Calculated properties

CaNiF5 in C2/c, monoclinic, element: Ni; PBEsol+U+V (U and V by linear response); band gap by PBEsol+U+V: 2.74 eV